Calculations on Ca2GaNbO6 (I4/m, no. 87) with DFT-PBEsol yield a lowest optical phonon at the zone centre (negative if imaginary) of -129.2 cm⁻¹, a mean electronic relative permittivity of 4.847, a long-wavelength refractive index (mean over directions) of 2.201 and a birefringence (extraordinary less ordinary index) of 0.027.
Calculations on HfTi2Si6 (C222, no. 21) with PET-OMat-S (machine-learned potential) yield a lowest optical phonon at the zone centre (negative if imaginary) of 100.5 cm⁻¹.
Calculations on ordered Rb3TeSe0.5S0.5 (P3, no. 143) with DFT-r2SCAN yield a lowest optical phonon at the zone centre (negative if imaginary) of 50.15 cm⁻¹, a mean electronic relative permittivity of 3.521, a long-wavelength refractive index (mean over directions) of 1.876 and a birefringence (extraordinary less ordinary index) of 0.083.
With DFT (LDA), we obtain for CaS2 (I4/mcm) a lowest optical phonon at the zone centre (negative if imaginary) of 83.59 cm⁻¹.
Calculations on Ta3S2 (I4/mmm, no. 139) (using the V3S2 cell parameters) with r²SCAN+D3(BJ) (remark: doubtful: a control may not isolate what it is meant to, or may not be quite as described) yield a lowest optical phonon at the zone centre (negative if imaginary) of 102.4 cm⁻¹.
With DFT-HSE06, we obtain for Ni2CuAl (I4/mmm, no. 139) a lowest optical phonon at the zone centre (negative if imaginary) of 195.6 cm⁻¹.
With r²SCAN+D3(BJ), we obtain for AgAuBr2Cl2 (P-1, no. 2) (ε_biax = -4.5% in the (001) plane, all other strains zero) a lowest optical phonon at the zone centre (negative if imaginary) of 30.68 cm⁻¹.
With EAM (force field), we obtain for PtPd2 (P-3m1) (+1% biaxial strain in the (0001) plane) a lowest optical phonon at the zone centre (negative if imaginary) of 71.58 cm⁻¹.
Calculations on Cu2CdSnS2Se2 (C2) (+1.5% biaxial strain in the (001) plane) with PET-OMAD-S (machine-learned potential) yield a lowest optical phonon at the zone centre (negative if imaginary) of 51.30 cm⁻¹.
With DFT-PBEsol, we obtain for Zn3TeS2 (I212121) (+3% biaxial strain in the (001) plane) a lowest optical phonon at the zone centre (negative if imaginary) of 48.19 cm⁻¹.
With rVV10, we obtain for TeCl3 (Cm) (at 2 GPa) a lowest optical phonon at the zone centre (negative if imaginary) of 52.64 cm⁻¹.
Calculations on FePt5 (Cmmm, no. 65) with EAM (force field) yield a lowest optical phonon at the zone centre (negative if imaginary) of 91.86 cm⁻¹.
With SevenNet-l3i5 (machine-learned potential), we obtain for La2Ag2O5 (C2/m, no. 12) (ε_biax = -4.5% in the (100) plane, all other strains zero) a lowest optical phonon at the zone centre (negative if imaginary) of 57.22 cm⁻¹.
With MACE-MPA-0 (machine-learned potential), we obtain for ScLu2TaO7 (Cmcm, no. 63) a lowest optical phonon at the zone centre (negative if imaginary) of -198.6 cm⁻¹.
Calculations on Rb2Li2CaZnSe4 (C222) with DFT-r2SCAN yield a lowest optical phonon at the zone centre (negative if imaginary) of 45.09 cm⁻¹, a mean electronic relative permittivity of 4.022 and a long-wavelength refractive index (mean over directions) of 2.006.
Calculations on Ga3B4P7 (R3m) with DFT-r2SCAN yield a lowest optical phonon at the zone centre (negative if imaginary) of 63.39 cm⁻¹, a mean lattice thermal conductivity at 300 K of 46.30 W/(m K), a lattice thermal conductivity across the c axis at 300 K of 54.96 W/(m K) and a mean lattice thermal conductivity at 300 K with a single isotope of each element of 49.22 W/(m K).
With DFT-PBEsol, we obtain for ScAuZnAl (F-43m, no. 216) a lowest optical phonon at the zone centre (negative if imaginary) of 105.7 cm⁻¹ and an electrons' mean free path at 300 K of 6.108 nm.
With DFT-HSE06, we obtain for ZnGaAlSeTe3 (P1, no. 1) (using the ZnInAlSeTe3 cell parameters) a lowest optical phonon at the zone centre (negative if imaginary) of 63.78 cm⁻¹.
Calculations on ordered Mg0.5Cd0.5S0.75Se0.25 (Pmm2, no. 25) with DFT-PBEsol yield a lowest optical phonon at the zone centre (negative if imaginary) of 47.52 cm⁻¹, an onset of strong absorption (10 per μm) of 3.278 eV, a reflectance at 589 nm of 21.08 %, a refractive index at 589 nm of 2.675, an extinction coefficient at 589 nm of 0.227 and a refractive index at 193 nm of 2.102.
Calculations on ordered Hg0.4Zn0.6S0.8Se0.2 (Imm2, no. 44) with DFT-r2SCAN yield a lowest optical phonon at the zone centre (negative if imaginary) of 20.86 cm⁻¹, a mean lattice thermal conductivity at 300 K of 1.794 W/(m K) and a mean lattice thermal conductivity at 300 K with a single isotope of each element of 1.830 W/(m K).
With DFT-PBEsol, we obtain for M'-type GdTaO4 (ε_biax = +2% in the (001) plane, all other strains zero) a lowest optical phonon at the zone centre (negative if imaginary) of 92.43 cm⁻¹.
With DFT-HSE06, we obtain for AuSb2 (Pnnm) (on the lattice of PdSb2) a lowest optical phonon at the zone centre (negative if imaginary) of 37.83 cm⁻¹.
Calculations on TlAsF4 (C2) with DFT-r2SCAN yield a lowest optical phonon at the zone centre (negative if imaginary) of 44.79 cm⁻¹, a mean electronic relative permittivity of 2.626 and a long-wavelength refractive index (mean over directions) of 1.620.
Calculations on Ba2TlAlO5 (Imma, no. 74) with DFT-PBEsol yield a lowest optical phonon at the zone centre (negative if imaginary) of -182.7 cm⁻¹.